Calculated properties

r2SCAN and PBEsol+U run on CrAsTe in P2_13, no. 198 finished: longitudinal piezoelectric e constant maximised over direction = 0.06 C/m2, max. longitudinal piezo coefficient d = 0.7 pC/N, maximum shear piezoelectric response d_shear = 1.1 pC/N, hydrostatic charge coefficient dh (absolute value) = 0.0 pC/N, longitudinal piezoelectric g constant maximised over direction = 3.3 mV m/N, (k_t²)_max = 0.0 %
r2SCAN meta-GGA run on wurtzite-derived beryllium silicon nitride finished: longitudinal piezoelectric e constant maximised over direction = 0.39 C/m2, max. longitudinal piezo coefficient d = 0.8 pC/N, maximum shear piezoelectric response d_shear = 0.9 pC/N, hydrostatic charge coefficient dh (absolute value) = 0.1 pC/N, longitudinal piezoelectric g constant maximised over direction = 10.1 mV m/N, (k_t²)_max = 0.3 %
r2SCAN meta-GGA run on YSi3N5 in P212121 finished: longitudinal piezoelectric e constant maximised over direction = 0.82 C/m2, max. longitudinal piezo coefficient d = 4.1 pC/N, maximum shear piezoelectric response d_shear = 11.7 pC/N, hydrostatic charge coefficient dh (absolute value) = 0.0 pC/N, longitudinal piezoelectric g constant maximised over direction = 29.9 mV m/N, (k_t²)_max = 1.6 %
r2SCAN meta-GGA run on Ba4Ti3O10 in Fmm2, no. 42 finished: longitudinal piezoelectric e constant maximised over direction = 4.79 C/m2, max. longitudinal piezo coefficient d = 68.6 pC/N, maximum shear piezoelectric response d_shear = 151 pC/N, hydrostatic charge coefficient dh (absolute value) = 25.7 pC/N, longitudinal piezoelectric g constant maximised over direction = 102 mV m/N, (k_t²)_max = 35.5 %
r2SCAN and PBEsol+U run on La6MnGe2S14 in P3, no. 143 finished: longitudinal piezoelectric e constant maximised over direction = 0.60 C/m2, max. longitudinal piezo coefficient d = 13.3 pC/N, maximum shear piezoelectric response d_shear = 17.2 pC/N, hydrostatic charge coefficient dh (absolute value) = 1.4 pC/N, longitudinal piezoelectric g constant maximised over direction = 69.2 mV m/N, (k_t²)_max = 2.0 %
r2SCAN+rVV10 and r2SCAN run on BaSrMgAs2 in Cmc21 finished: longitudinal piezoelectric e constant maximised over direction = 0.39 C/m2, max. longitudinal piezo coefficient d = 10.5 pC/N, maximum shear piezoelectric response d_shear = 21.3 pC/N, hydrostatic charge coefficient dh (absolute value) = 1.9 pC/N, longitudinal piezoelectric g constant maximised over direction = 75.5 mV m/N, (k_t²)_max = 1.9 %
r2SCAN meta-GGA run on SnNb2O6 in R3m finished: longitudinal piezoelectric e constant maximised over direction = 3.73 C/m2, max. longitudinal piezo coefficient d = 42.4 pC/N, hydrostatic charge coefficient dh (absolute value) = 28.0 pC/N, longitudinal piezoelectric g constant maximised over direction = 99.4 mV m/N, (k_t²)_max = 37.2 %
r2SCAN+rVV10 and r2SCAN run on TeS2 in C2 finished: longitudinal piezoelectric e constant maximised over direction = 1.46 C/m2, max. longitudinal piezo coefficient d = 116 pC/N, maximum shear piezoelectric response d_shear = 157 pC/N, hydrostatic charge coefficient dh (absolute value) = 37.1 pC/N, longitudinal piezoelectric g constant maximised over direction = 426 mV m/N, (k_t²)_max = 47.1 %
r2SCAN meta-GGA run on quartz-type BPO4 in P3121 finished: longitudinal piezoelectric e constant maximised over direction = 0.14 C/m2, max. longitudinal piezo coefficient d = 1.0 pC/N, maximum shear piezoelectric response d_shear = 2.0 pC/N, hydrostatic charge coefficient dh (absolute value) = 0.0 pC/N, longitudinal piezoelectric g constant maximised over direction = 20.6 mV m/N, (k_t²)_max = 0.2 %
r2SCAN and HSE06 run on Ca4GdO(BO3)3 in Cm finished: longitudinal piezoelectric e constant maximised over direction = 0.92 C/m2, max. longitudinal piezo coefficient d = 7.9 pC/N, maximum shear piezoelectric response d_shear = 14.4 pC/N, hydrostatic charge coefficient dh (absolute value) = 2.9 pC/N, longitudinal piezoelectric g constant maximised over direction = 75.0 mV m/N, (k_t²)_max = 4.7 %
r2SCAN meta-GGA run on Ca2GeB2O7 in P-42_1m, no. 113 finished: longitudinal piezoelectric e constant maximised over direction = 0.05 C/m2, max. longitudinal piezo coefficient d = 0.3 pC/N, maximum shear piezoelectric response d_shear = 0.8 pC/N, hydrostatic charge coefficient dh (absolute value) = 0.0 pC/N, longitudinal piezoelectric g constant maximised over direction = 4.1 mV m/N, (k_t²)_max = 0.0 %